Pb4La2O7 in P-1 by r²SCAN+rVV10 shifted to the HSE06 gap => n(0) 2.26, electronic dielectric constant 5.10, RI at 589 nm 2.38, static electronic birefringence 0.058, birefringence at 589 nm 0.090, Abbe number Vd 13
Fe7(PO4)6 in P-1 by r²SCAN+U shifted to the HSE06 gap => n(0) 1.89, electronic dielectric constant 3.58, RI at 589 nm 1.90, static electronic birefringence 0.075, birefringence at 589 nm 0.062, optical absorption edge at 1 μm⁻¹ (direct transitions only) 1.56 eV
CsDyTe4 in P4/nbm by r²SCAN+rVV10 shifted to the HSE06 gap => n(0) 2.97, electronic dielectric constant 8.82, RI at 589 nm 3.96, static electronic birefringence 0.826, birefringence at 589 nm 1.869, optical absorption edge at 1 μm⁻¹ (direct transitions only) 1.93 eV
Cs3Na(CO3)2 in P-3m1 by r²SCAN shifted to the HSE06 gap => n(0) 1.61, electronic dielectric constant 2.59, RI at 589 nm 1.62, static electronic birefringence 0.096, birefringence at 589 nm 0.102, Abbe number Vd 59
Fe4O5F3 in Pc by r²SCAN+U shifted to the HSE06 gap => n(0) 2.39, electronic dielectric constant 5.69, RI at 589 nm 3.31, static electronic birefringence 0.294, birefringence at 589 nm 1.083, optical absorption edge at 1 μm⁻¹ (direct transitions only) 2.11 eV
C11H8N2OPbS in P-1 by r²SCAN+rVV10 shifted to the HSE06 gap => n(0) 1.99, electronic dielectric constant 3.95, RI at 589 nm 2.09, static electronic birefringence 0.476, birefringence at 589 nm 0.555, Abbe number Vd 12
NaNi2NpO6 in R3 by r²SCAN+U shifted to the HSE06 gap => n(0) 2.26, electronic dielectric constant 5.09, RI at 589 nm 2.40, static electronic birefringence 0.031, birefringence at 589 nm 0.046, optical absorption edge at 1 μm⁻¹ (direct transitions only) 2.48 eV
RbKF2 in R-3m by r²SCAN shifted to the HSE06 gap => n(0) 1.42, electronic dielectric constant 2.00, RI at 589 nm 1.42, static electronic birefringence 0.001, birefringence at 589 nm 0.001, Abbe number Vd 97
MgCr3(SO4)6 in P1 by r²SCAN+U shifted to the HSE06 gap => n(0) 2.04, electronic dielectric constant 4.17, RI at 589 nm 1.55, static electronic birefringence 0.354, birefringence at 589 nm 0.264, optical absorption edge at 1 μm⁻¹ (direct transitions only) 1.09 eV
Ca2PbUO6 in R3 by r²SCAN shifted to the HSE06 gap => n(0) 2.09, electronic dielectric constant 4.37, RI at 589 nm 2.17, static electronic birefringence 0.017, birefringence at 589 nm 0.014, Abbe number Vd 19
MgCdIn4S8 in R3m by r²SCAN shifted to the HSE06 gap => n(0) 2.48, electronic dielectric constant 6.17, RI at 589 nm 2.69, static electronic birefringence 0.018, birefringence at 589 nm 0.020, optical absorption edge at 1 μm⁻¹ (direct transitions only) 1.97 eV
Sr5Cr2N6 in C2/c by r²SCAN shifted to the HSE06 gap => n(0) 2.65, electronic dielectric constant 7.02, RI at 589 nm 2.91, static electronic birefringence 0.175, birefringence at 589 nm 0.312, optical absorption edge at 1 μm⁻¹ (direct transitions only) 1.80 eV